Computed values

crystal & space group & method & spin splitting of the valence band [meV] & spin splitting of the conduction band [meV] \\
\hline
Li$_2$AgScF$_6$ & R3 & r2SCAN+SOC & 40 & 0.00 \\